First-principles data

r2SCAN+rVV10 run on Hf4PTe5 (#12) finished: interband imaginary permittivity ε″ at 3 eV = 8.6, interband imaginary permittivity ε″ at 5 eV = 9.8
r²SCAN run on BaO6RuTe (#149) finished: K0 = 98 GPa
r2SCAN+rVV10 run on C5H8N4O6 (#2) finished: first-order pressure coefficient of the electronic gap = -55.1 meV/GPa, calculated hydrostatic deformation potential of the gap (dE_g/dlnV) = 0.93 eV, calculated dE_g^dir/d ln V = 0.81 eV, bulk modulus B = 16.8 GPa
PBEsol, at the ground state's structure run on Al2Hf2O12SiSr3 (#142), site: Sr2 finished: estimated depth of the Ce³⁺ 5d level below the conduction band edge = 0.61 eV
r2SCAN+rVV10 and r2SCAN run on ordered AlSb0.5P0.5 (#115) finished: longitudinal piezoelectric e constant maximised over direction = 0.08 C/m2, highest longitudinal piezoelectric charge constant d = 0.7 pC/N, highest piezoelectric d constant for shear deformation = 1.4 pC/N, magnitude of the hydrostatic piezoelectric strain constant = 0.0 pC/N, largest longitudinal piezoelectric voltage constant = 7.8 mV m/N, maximum k_t² = 0.0 %
r²SCAN run on amorphous Fe0.69Ga0.19P0.12 (remark: a learned potential made the glass; some cells are partly ordered) finished: harmonic lattice specific heat CV at 500 K = 0.436 J g⁻¹ K⁻¹, harmonic lattice specific heat CV at 600 K = 0.440 J g⁻¹ K⁻¹
r²SCAN run on Mg14HfSb (Amm2) finished: Hf 5d PDOS at EF (states/eV/Hf atom) = 1.71, Sb 5s PDOS at EF (states/eV/Sb atom) = 0.016, Sb 5p PDOS at EF (states/eV/Sb atom) = 0.25
r2SCAN with HSE06 band edges run on ordered Ga0.25Al0.75As (#215), Al self-interstitial (Al_i) (remark: further charges may be stable) finished: (0/+) charge transition level above the VBM = 1.88 eV, (0/+) charge transition level below the CBM = 0.02 eV
r2SCAN+rVV10 run on Sn2Sb2Se5 (P-3m1) finished: Sn RMS displacement per axis at 0 K = 0.045 Å, Sb RMS displacement per axis at 0 K = 0.046 Å, Se RMS displacement per axis at 0 K = 0.047 Å
r2SCAN+rVV10 with HSE06 band edges run on 4H SiC(11-20)/Ba3P2O8(0001) [R-3m] heterostructure finished: hole barrier from SiC into Ba3P2O8 = 3.38 eV, electron barrier from Ba3P2O8 into SiC = -0.54 eV
r²SCAN run on BeS2Zn (#33), T/K = 600 finished: frequency at 50% cumulative lattice thermal conductivity for 100 nm grains = 70 cm⁻¹, frequency at 90% cumulative lattice thermal conductivity for 100 nm grains = 141 cm⁻¹
r2SCAN shifted to the HSE06 gap run on NaCuHfSe2S (Cmcm) finished: index of refraction along a at a wavelength of 589 nm = 3.29, refractive index n along [010] at λ = 589 nm = 2.91, refractive index along the c axis at 589 nm = 3.26
PBEsol run on ClISr (#129) finished: static relative permittivity = 11.0
r2SCAN+rVV10 run on AgCl5Na4 (#71) finished: K0 = 33 GPa
r²SCAN run on PdPt6Ta (#123) finished: volume-normalized absorption cross section of a small nanosphere in water (400–700 nm) = 8.9 μm²/μm³, volume-normalized absorption cross section of a small nanosphere in water (700–1350 nm) = 3.6 μm²/μm³
r²SCAN run on Eu2O6TaY (#14) finished: Vzz at the Eu nucleus = -10.8 ×10²¹ V/m², europium electric field gradient (EFG) asymmetry parameter = 0.19, unsigned quadrupole coupling constant (QCC) of Eu = 235 MHz, highest Eu NQR frequency = 70.0 MHz, Vzz at the Y nucleus = 1.78 ×10²¹ V/m², yttrium electric field gradient (EFG) asymmetry parameter = 0.31